Within rev-vdW-DF2, hexagonal Bi2Ge2Te5 is found to have a cell volume V of 281.2 Å³, a number of formula units Z of 1 and a volume per atom of 31.24 Å³.
Within PET-OMat-S (machine-learned potential), AlCuCoRu (#99) is found to have a cell volume V of 49.68 Å³, a number of atoms in the cell of 4 and a volume per atom of 12.42 Å³.
Ge2N3H (#36) was studied in r2SCAN, where its cell volume V equals 277.4 Å³ and its number of atoms in the cell equals 24.
Sn2Ti6N (#225) was studied in r2SCAN, where its cell volume V equals 578.5 Å³, its number of formula units Z equals 4 and its volume per atom equals 16.07 Å³.
Within PBE, tetragonal InLiO2 is found to have a cell volume V (16 atoms) of 182.1 Å³.
Within SevenNet-0 (machine-learned potential), LaBO3 (#62) is found to have a cell volume V (20 atoms) of 253.2 Å³.
Ca3Nb3Ir6AlZn2 (F222) was studied in PBEsol+SOC, where its cell volume V (Z = 4) equals 1127 Å³ and its volume per atom equals 18.78 Å³.
Within r2SCAN+rVV10, Th2K2Se5 (#63) is found to have a cell volume V of 1166 Å³, a number of formula units Z of 4 and a volume per atom of 32.40 Å³.
Al2Ca3Si2 (#71) was studied in r2SCAN+rVV10, where its cell volume V equals 340.0 Å³ and its number of atoms in the cell equals 14.
In2ZnRh4Sc (#123) was studied in r2SCAN, where its cell volume V (8 atoms) equals 124.7 Å³.
V3Pd2Pt (P4/mmm) was studied in AM05, where its cell volume V (6 atoms) equals 81.63 Å³ and its volume per atom equals 13.61 Å³.
Zn2PtSr (#160) was studied in r2SCAN, where its cell volume V (hexagonal axes, 12 atoms) equals 269.8 Å³.
AlB2N3 (#156) was studied in PBE, where its cell volume V equals 90.13 Å³, its number of atoms in the cell equals 12 and its volume per atom equals 7.511 Å³.
MgHgGe2As4 (I-4) was studied in optPBE-vdW, where its cell volume V equals 421.8 Å³, its number of formula units Z equals 2 and its volume per atom equals 26.36 Å³.
Co3Ga2Ge2 (Immm) was studied in PET-OMat-S (machine-learned potential), where its cell volume V equals 187.7 Å³ and its number of formula units Z equals 2.
Within r2SCAN, SnZnBa (#194) is found to have a cell volume V of 190.3 Å³, a number of atoms in the cell of 6 and a volume per atom of 31.71 Å³.
Within PBEsol, Zr2Sr2Sb2OF2 (#139) is found to have a cell volume V of 375.9 Å³ and a number of formula units Z of 2.
Within r2SCAN, In3Pd12Nb (#123) is found to have a cell volume V of 252.8 Å³ and a number of atoms in the cell of 16.
Cs2CuAuO4 (Amm2) was studied in MACE-MPA-0+D3(BJ) (machine-learned potential) (remark: doubtful: it relaxed to a cell whose proportions differ from the given one's by over 8%), where its cell volume V equals 363.6 Å³ and its number of formula units Z equals 2.
Within GFN1-xTB (tight binding), GaAlAs2 (#8) is found to have a cell volume V of 364.9 Å³ and a number of formula units Z of 4.
calcite-type ScBO3 (#167) was studied in SCAN, where its cell volume V (hexagonal axes) equals 298.5 Å³, its number of formula units Z equals 6 and its volume per atom equals 9.950 Å³.
Within r2SCAN+rVV10, AlAuGeTe3 (#160) is found to have a cell volume V (hexagonal axes) of 518.4 Å³ and a number of atoms in the cell of 18.
Within r2SCAN+rVV10, GaCsP (#14) is found to have a cell volume V (Z = 4) of 346.1 Å³.
Within PET-OMat-S+D3(BJ) (machine-learned potential), C6H10O3 (P32) is found to have a cell volume V (57 atoms) of 480.2 Å³.
Within LDA, rocksalt HfN (#225) is found to have a cell volume V (Z = 4) of 88.96 Å³.
Within PET-OMAD-S (machine-learned potential), LuYLi6Sb4 (#12) is found to have a cell volume V (24 atoms) of 490.3 Å³.
YbPt2B (P6222) was studied in PBEsol, where its cell volume V equals 188.9 Å³, its number of atoms in the cell equals 12 and its volume per atom equals 15.74 Å³.
BeNa2F4 (#148) was studied in r2SCAN+rVV10, where its cell volume V (hexagonal axes, 126 atoms) equals 1565 Å³.
PtVS2Se2 (#12) was studied in PBE+D3(BJ), where its cell volume V (12 atoms) equals 225.5 Å³.
SnTiSr2O6 (#87) was studied in PBEsol, where its cell volume V equals 249.6 Å³ and its number of formula units Z equals 2.
Ti2Sc3N4 (#166) was studied in r2SCAN, where its cell volume V (hexagonal axes, Z = 3) equals 318.8 Å³.
Na2Cs4Se3 (#12) was studied in PBE, where its cell volume V (Z = 4) equals 1432 Å³.